First-principles data

When a Sb vacancy defect in GeSb$_4$Se$_7$ [P$\bar{3}$m1] (Wyckoff 2d, x = 1/3, y = 2/3, z = 0.15) is calculated with r2SCAN+rVV10 with HSE06 band edges, the acceptor ionization energy (0/-1) is 0.00 eV, the charge-state transition level (0/-1) under the CBM is 0.39 eV, the charge-state transition level (-1/-2) referenced to the VBM is 0.00 eV, the charge-state transition level (-1/-2) under the CBM is 0.38 eV, the charge-state transition level (-2/-3) referenced to the VBM is 0.01 eV and the charge-state transition level (-2/-3) under the CBM is 0.38 eV. We ran r2SCAN+rVV10 with HSE06 band edges on a Sn vacancy defect in Pb$_3$SnTe$_4$ [P4/mmm] and found that its acceptor ionization energy (0/-1) is 0.00 eV, its charge-state transition level (0/-1) under the CBM is 0.65 eV, its charge-state transition level (-1/-2) referenced to the VBM is 0.00 eV and its charge-state transition level (-1/-2) under the CBM is 0.65 eV. When a Ti vacancy defect in PdTiO$_4$ [I4$_1$md] is calculated with r2SCAN with HSE06 band edges, the charge-state transition level (+1/0) referenced to the VBM is 1.08 eV, the donor ionization energy (+1/0) is 1.08 eV, the acceptor ionization energy (0/-1) is 1.13 eV, the charge-state transition level (0/-1) under the CBM is 1.03 eV, the charge-state transition level (-3/-4) referenced to the VBM is 1.55 eV and the charge-state transition level (-3/-4) under the CBM is 0.61 eV. When a Bi vacancy defect in SrBiO$_2$Br [Cmcm] is calculated with r2SCAN with HSE06 band edges, the charge-state transition level (+2/+1) referenced to the VBM is 0.39 eV, the charge-state transition level (+2/+1) under the CBM is 3.86 eV, the charge-state transition level (+1/0) referenced to the VBM is 0.99 eV, the donor ionization energy (+1/0) is 3.27 eV, the charge-state transition level (-2/-3) referenced to the VBM is 2.37 eV and the charge-state transition level (-2/-3) under the CBM is 1.88 eV.